* NiAlCrO₄ (P4₁22): r²SCAN+U unit cell volume 272.4 Å³, number of atoms in the cell 28
* PbSn₂Se₃ (Immm): PET-OMat-S (machine-learned potential) unit cell volume (Z = 2) 342.6 Å³, volume per atom 28.55 Å³
* Pb₂HfTiO₆ (P4mm): DFT (PBEsol) unit cell volume (10 atoms) 134.0 Å³
* CuAgSnS₂Se (P2₁): PET-OMAD-S (machine-learned potential) unit cell volume 269.7 Å³, number of atoms in the cell 12, volume per atom 22.48 Å³